DFT results

Conduction-band electrons in NbOCl3 (space group P-42_1m, #113) was studied in r²SCAN + spin-orbit coupling (remark: The electrons are so heavy that they may hop rather than move in bands, which the calculation assumes), where its largest ratio of power factor to scattering time at room temperature equals 4.9 ×10¹⁰ W/(m K² s), its largest ratio of power factor to scattering time at 600 K equals 8.3 ×10¹⁰ W/(m K² s) and its largest ratio of power factor to scattering time at 900 K equals 12 ×10¹⁰ W/(m K² s).
Within HSE06 + spin-orbit coupling, valence-band holes in Na3BiO(OH)4·2H2O (space group P-1, #2) (remark: The holes are so heavy that they may hop rather than move in bands, which the calculation assumes) is found to have a largest ratio of power factor to scattering time at room temperature of 4.6 ×10¹⁰ W/(m K² s), a largest ratio of power factor to scattering time at 600 K of 6.6 ×10¹⁰ W/(m K² s) and a largest ratio of power factor to scattering time at 900 K of 8.1 ×10¹⁰ W/(m K² s).
Electrons in KBa4Sb3O (space group I4/mcm) was studied in r²SCAN + spin-orbit coupling (remark: The undoped crystal's own electrons and holes change the coefficient by 10 μV/K or more up to 10¹⁸ per cm³ at 900 K, and the second set's often at heavier doping and lower temperature too. Those values hang on the gap, and on giving electrons and holes the same relaxation time. r2SCAN usually makes a gap too narrow. HSE06 gives these bands a gap of 1.59 eV), where its largest ratio of power factor to scattering time at room temperature equals 44 ×10¹⁰ W/(m K² s), its largest ratio of power factor to scattering time at 600 K equals 59 ×10¹⁰ W/(m K² s) and its largest ratio of power factor to scattering time at 900 K equals 66 ×10¹⁰ W/(m K² s).
Conduction-band electrons in ScSnNbO6 (space group P4_2nm, #102) was studied in r²SCAN + spin-orbit coupling, where its largest ratio of power factor to scattering time at room temperature equals 5.5 ×10¹⁰ W/(m K² s), its largest ratio of power factor to scattering time at 600 K equals 15 ×10¹⁰ W/(m K² s) and its largest ratio of power factor to scattering time at 900 K equals 23 ×10¹⁰ W/(m K² s).
Valence-band holes in Cu2CdGeS4 (space group I-42m, #121) was studied in r²SCAN + spin-orbit coupling (remark: The undoped crystal's own electrons and holes change the coefficient by 10 μV/K or more up to 10¹⁹ per cm³ at 900 K, and the second set's often at heavier doping and lower temperature too. Those values hang on the gap, and on giving electrons and holes the same relaxation time. r2SCAN usually makes a gap too narrow. HSE06 gives these bands a gap of 1.60 eV), where its largest ratio of power factor to scattering time at room temperature equals 18 ×10¹⁰ W/(m K² s), its largest ratio of power factor to scattering time at 600 K equals 49 ×10¹⁰ W/(m K² s) and its largest ratio of power factor to scattering time at 900 K equals 76 ×10¹⁰ W/(m K² s).
Conduction-band electrons in Al2CTe (space group I-42d, #122) was studied in HSE06 + spin-orbit coupling, where its peak thermoelectric power factor per relaxation time at 600 K for a thermopower magnitude of 100 μV/K or more equals 6.6 ×10¹⁰ W/(m K² s) and its peak thermoelectric power factor per relaxation time at 900 K for a thermopower magnitude of 100 μV/K or more equals 15 ×10¹⁰ W/(m K² s).
Within HSE06 + spin-orbit coupling, electrons in MgSnTe2 (space group R-3m) is found to have a largest ratio of power factor to scattering time at room temperature of 16 ×10¹⁰ W/(m K² s), a largest ratio of power factor to scattering time at 600 K of 50 ×10¹⁰ W/(m K² s) and a largest ratio of power factor to scattering time at 900 K of 93 ×10¹⁰ W/(m K² s).
Within HSE06 + spin-orbit coupling, valence-band holes in K2LiAlP2 (space group Ibam, #72) is found to have a largest ratio of power factor to scattering time at room temperature of 9.0 ×10¹⁰ W/(m K² s), a largest ratio of power factor to scattering time at 600 K of 20 ×10¹⁰ W/(m K² s) and a largest ratio of power factor to scattering time at 900 K of 31 ×10¹⁰ W/(m K² s).